Compound	Space group	Method	Hull distance [meV atom⁻¹]	E_coh [eV atom⁻¹]	Electronic DOS g(EF) [per eV per atom]	Band-structure Sommerfeld coefficient γ_band [mJ/(mol K²)]	Density [g/cm3]	Heat of formation with spin-orbit effects included [eV atom⁻¹]
Sc4PdPt2	R-3m	DFT-r2SCAN	12	5.60	0.51	8.47	8.21	-1.082